Formula	Space group	System	Method	Remark	Result
monoclinic F1 Ho1 Mo1 O4	P2<sub>1</sub>/c	-	r2SCAN	-	vibrational free energy at 50 K 67 meV/atom; vibrational free energy at 100 K 65 meV/atom; vibrational free energy at 200 K 54 meV/atom; vibrational free energy at 298 K 35 meV/atom; vibrational free energy at 600 K -58 meV/atom; vibrational free energy at 1000 K -237 meV/atom
zinc antimonate (100) [P4<sub>2</sub>/mnm] grown on nickel tungstate (010) [P2/c]	-	-	r2SCAN+rVV10 with HSE06 band edges	-	valence band offset ΔE<sub>v</sub> (positive if lower in the substrate) -1.29 eV; conduction band offset ΔE<sub>c</sub> (positive if lower in the substrate) -2.36 eV
tetragonal Pd3 Ru1 Sc4	P4/mmm	(110) surface, 6.8 Å thick film	HISS	doubtful: it includes the strain energy of another functional's geometry	surface energy per unit area 1.61 J/m2
cubic Co1 Mo6 Ru1	Pm-3	-	PBEsol	-	ΔE<sub>f</sub> 0.06 eV atom⁻¹